Computed values

La2GeI2 [P-3m1, trigonal], absolute temperature 300 K by r2SCAN+rVV10 => lattice contribution to the thermal conductivity along a within one grain of size 100 nm 3.2 W m⁻¹ K⁻¹, grain-interior phonon thermal conductivity parallel to b at 100 nm grain size 3.2 W m⁻¹ K⁻¹, c-axis lattice thermal conductivity of a single 100 nm grain 0.43 W m⁻¹ K⁻¹
Tm(SeO3)Cl [Pnma, orthorhombic], absolute temperature 300 K by r2SCAN meta-GGA => lattice contribution to the thermal conductivity along a within one grain of size 100 nm 0.99 W m⁻¹ K⁻¹, grain-interior phonon thermal conductivity parallel to b at 100 nm grain size 3.1 W m⁻¹ K⁻¹, c-axis lattice thermal conductivity of a single 100 nm grain 1.7 W m⁻¹ K⁻¹
wolframite-type GaNbO4, absolute temperature 300 K by r2SCAN meta-GGA => lattice contribution to the thermal conductivity along a within one grain of size 100 nm 5.7 W m⁻¹ K⁻¹, grain-interior phonon thermal conductivity parallel to b at 100 nm grain size 3.8 W m⁻¹ K⁻¹, c-axis lattice thermal conductivity of a single 100 nm grain 6.8 W m⁻¹ K⁻¹
CdIn2Se4 [I-42m, tetragonal], absolute temperature 300 K by r2SCAN+rVV10 => lattice contribution to the thermal conductivity along a within one grain of size 100 nm 3.1 W m⁻¹ K⁻¹, grain-interior phonon thermal conductivity parallel to b at 100 nm grain size 3.1 W m⁻¹ K⁻¹, c-axis lattice thermal conductivity of a single 100 nm grain 1.8 W m⁻¹ K⁻¹